DFT results

Pd4Ba3Si4 in Immm, #71 by DFT (r2SCAN) => reflectance (450 nm) 34 %, reflectance (550 nm) 52 %, reflectance (633 nm) 58 %, reflectance (650 nm) 58 %
Ca2SiS4 in Fddd by DFT (r2SCAN) => field gradient Vzz (Ca) -2.45 ×10²¹ V/m², field gradient's asymmetry (Ca) 0.07, quadrupole coupling size (Ca) 2.42 MHz, highest NQR line (Ca) 0.518 MHz, field gradient Vzz (Si) 0.94 ×10²¹ V/m², field gradient's asymmetry (Si) 0.41
RbCrV2O7 in P2/c, (100) surface, ending in half a plane of Rb over O by r2SCAN+U => tensile surface stress averaged over directions 0.2 N/m
Pt7Mn in I4/mmm, #139, +2.25% [001] uniaxial strain by DFT (r2SCAN) => density of states within about 0.4 eV of the Fermi level 1.045 states/eV per atom, largest spin moment on one atom 4.148 μB
C12H8Br2GeN2 in C2/c, #15 by r2SCAN+rVV10 => mean electron effective mass 3.50 m_e
AlK3P2 in P-1, #2, Al antisite on the P site (Al(P)), Wyckoff 2i, at 0.5 0.83 0.32 in direct coordinates by r2SCAN+rVV10 with HSE06 band edges => unpaired electrons (charge +1) 1, unpaired electrons (charge 0) 2, unpaired electrons (charge -1) 1
InNiGe in F-43m, #216 by DFT (PBEsol) => lowest optical phonon at the zone centre (negative if imaginary) 150.0 cm⁻¹, electron-phonon coupling constant λ 0.373, electrons' mean free path at 300 K 11.88 nm
Fe4BaAs12 skutterudite by DFT (r2SCAN) => states at the Fermi level 0.042 per eV per atom
SnGa6Zn2 in P4/mmm, #123 by DFT (r2SCAN) => volume 18.4 Å³/atom
iron(III) oxyfluoride (FeOF) in P4_2/m, #84 by hybrid DFT (HSE06) => theoretical least direct gap 3.86 eV
Sr2MgGe2O7 in P-421m, (100) surface, ending in O over Sr by DFT (r2SCAN) => surface energy 1.30 J/m2
Cs2PtI6 in Fm-3m, at 300 K by r2SCAN+rVV10 => median free path (heat carriers) 8.6 nm, median speed (heat carriers) 1.2 km/s, median lifetime (heat carriers) 5.2 ps
CoMnTe in F-43m, #216, uniaxial ε_[111] = +3%, ε_⊥ = 0 by DFT (r2SCAN) => density of states within about 0.2 eV of the Fermi level 0.464 states/eV per atom, mean Fermi velocity 4.316 10⁵ m/s, spin polarisation near the Fermi level 94.49 %, largest spin moment on one atom 3.916 μB, energy relative to the unstrained cell 8.136 meV/atom, uniaxial stress, positive in tension 4.989 GPa
V6NiAs in Pm-3 by DFT (r2SCAN) => mean Bader charge (V) 0.49 e, mean Bader charge (Ni) -1.40 e, mean Bader charge (As) -1.54 e
AlHf4Ge in P4/mcc, #124 by DFT (r2SCAN) => mean Bader charge (Hf) 0.73 e, mean Bader charge (Al) -1.30 e, mean Bader charge (Ge) -1.63 e
Fd-3m SrPd2(111) on P63/mmc GaSe(0001) by r2SCAN+rVV10 with HSE06 band edges (remark: this method failed a lab check: a barrier's change between two metals on one substrate) => electron barrier 0.17 eV, hole barrier 1.62 eV